First-principles data

PBE+U predicts that NiVFeO4 [Cc] has a cell volume (28 atoms) of 311.1 Å³.
PBE+D3 gives lithium oxide [#225] a unit cell volume of 95.61 Å³ and a number of formula units Z of 4.
SevenNet-l3i5 (machine-learned potential) gives In₂Ga₂La₂O [#139] a unit cell volume (14 atoms) of 342.9 Å³.
MS2 predicts that AuPdTi₆ [#200] has a conventional cell volume (8 atoms) of 128.2 Å³.
r2SCAN gives Rh₅ScY₂B₂ [#127] a volume of the unit cell (Z = 2) of 297.0 Å³.
r2SCAN predicts that Pd₅Ge₇ [#107] has a conventional cell volume of 417.2 Å³, a number of formula units Z of 2 and a volume per atom of 17.38 Å³.
r2SCAN gives AlTiSi [#63] a unit-cell volume of 178.4 Å³, a number of atoms in the cell of 12 and a volume per atom of 14.87 Å³.
r2SCAN predicts that CaMgTl [P-62m] has a cell volume of 245.4 Å³ and a number of atoms in the cell of 9.
r2SCAN+rVV10 predicts that VCrF₅ [#15] has a unit cell volume of 354.2 Å³ and a number of formula units Z of 4.
HSE06 gives Ca2Hf3O8 [C2/m] a conventional cell volume of 367.9 Å³ and a number of atoms in the cell of 26.
PBEsol predicts that Zn₂Pt₃V [#123] has a unit cell volume of 83.58 Å³ and a number of atoms in the cell of 6.
PET-OMAD-S (machine-learned potential) gives SrBaGe₃ [#63] a unit cell volume of 553.0 Å³, a number of formula units Z of 4 and a volume per atom of 27.65 Å³.
MACE-MPA-0 (machine-learned potential) gives MgGaAlO₄ [#160] a conventional cell volume (hexagonal axes) of 223.4 Å³, a number of formula units Z of 3 and a volume per atom of 10.64 Å³.
PET-OMat-S (machine-learned potential) predicts that AlTi₅ [#65] has a unit cell volume of 203.5 Å³, a number of formula units Z of 2 and a volume per atom of 16.96 Å³.
HISS predicts that Ga₂CuAuSe₄ [#121] has a cell volume of 366.4 Å³ and a number of formula units Z of 2.
PBE gives SnPbSi [P3m1] a unit cell volume (Z = 4) of 340.8 Å³.
LDA gives ZnHgMg₂Te₄ [#25] a cell volume of 253.8 Å³, a number of formula units Z of 1 and a volume per atom of 31.73 Å³.
PW91 gives lithium metagermanate [#36] a cell volume V of 268.2 Å³, a number of atoms in the cell of 24 and a volume per atom of 11.17 Å³.
r2SCAN+rVV10 gives Ga₅Se₇ [#148] a cell volume V (hexagonal axes) of 1777 Å³ and a number of formula units Z of 6.
r2SCAN-L gives yttrium palladium borocarbide [#139] a unit cell volume (12 atoms) of 153.4 Å³.
r2SCAN gives Rb₃N₃Cl₂ [#12] a conventional cell volume (16 atoms) of 467.7 Å³.
r2SCAN+rVV10 predicts that ZrBa₂Se₄ [#11] has a unit-cell volume (Z = 2) of 464.4 Å³.
r2SCAN+rVV10 gives Sn₂MoTa₄Ti [#115] a unit cell volume (Z = 1) of 143.0 Å³.
HSE12 gives InCuPtSc [#216] a volume of the unit cell of 272.6 Å³ and a number of formula units Z of 4.